Computed values

1. La₄Y₂Si₃Se₃ in C2/m, No. 12: PET-OMat-S (machine-learned potential) formation enthalpy -1.32 eV per atom
2. Zr₂Sn in P4/nmm, No. 129: r²SCAN formation enthalpy -0.53 eV per atom